lithium ruthenate in C2/m, #12 by r²SCAN (remark: the magnetic order is undecided) => largest atomic moment 0.58 μB, magnetisation 0.00 T, size of the spin polarisation at Fermi level 0.00 %, lead of parallel spins over the best other order -1 meV per magnetic atom
Hf3AlN in Cmcm, #63, nitrogen-site selenium, 1 of 6 replaced by r2SCAN+SOC => density of states within about 0.4 eV of the Fermi level 0.445 states/eV per atom
GdNi2SiH in Cmcm by r²SCAN => field gradient Vzz (Gd) -12.1 ×10²¹ V/m², field gradient's asymmetry (Gd) 0.97, quadrupole coupling size (Gd) 373 MHz, highest NQR line (Gd) 214 MHz, field gradient Vzz (Ni) -1.20 ×10²¹ V/m², field gradient's asymmetry (Ni) 0.55
LaIr3 in R-3m, #166 by GGA-PBEsol => volume 18.1 Å³ per atom
Nb5SiAs2 in C2/c, neutral H interstitial, 32-atom cell, from the pure elements by optB88-vdW (remark: doubtful: it includes the strain energy of another functional's geometry) => formation energy 0.20 eV
FrZnMnF6 in Imma, #74 by r2SCAN+U => energy above hull 0.0 meV/atom, density 5.31 g/cm³, formation energy with spin-orbit coupling -2.837 eV/atom
Zr4CuSi4 in C2/m, #12 by r²SCAN => nearest neighbours (Cu–Si) 2.38 Å, nearest neighbours (Si–Si) 2.42 Å, nearest neighbours (Zr–Si) 2.73 Å
Ca2FeNbO6 in P2_1/c, #14, 300 K by r2SCAN+U => cubic forces at classical thermal displacements percent of harmonic 15, four phonon percent of heat carrying phonons scattering 9, tunnelling percent of conductivity 14
Mg2AgAlTe4 in I-42m, #121, biaxially strained by -1.5% in the (100) plane by GGA-PBEsol => volume 31.3 Å³ per atom
C9H3BCl4F2N2 in P-1 by HSE06+D3(BJ) => computed smallest direct gap 2.099 eV, hole mass (harmonic mean over directions) 3.432 m_e
YPt7Ge2 in I4/mmm, #139 by r²SCAN => field gradient Vzz (Y) -0.96 ×10²¹ V/m², field gradient's asymmetry (Y) 0.00, field gradient Vzz (Ge) 0.62 ×10²¹ V/m², field gradient's asymmetry (Ge) 0.00, quadrupole coupling size (Ge) 2.92 MHz, highest NQR line (Ge) 0.487 MHz
Fe5Sn in Cmmm, #65, (131) surface by r2SCAN+rVV10 => surface energy 1.88 J/m²
TiMn2 in R-3m, #166 by r²SCAN => bulk modulus 69 GPa
MgScRhO4 in Imma, #74, electron carriers by HSE06 + SOC => highest power factor over relaxation time (300 K) 12 ×10¹⁰ W/(m K² s), highest power factor over relaxation time (600 K) 35 ×10¹⁰ W/(m K² s), highest power factor over relaxation time (900 K) 57 ×10¹⁰ W/(m K² s)
Cd2Ge2As3P in C2, #5, 600 K by r2SCAN+rVV10 => lattice thermal conductivity (a) 3.1 W/(m K), lattice thermal conductivity (b) 3.2 W/(m K), lattice thermal conductivity (c) 3.2 W/(m K)
AgCu4F7 in Imm2, #44 by HSE => sizes of the largest moments within atomic spheres (Cu) 0.79 μB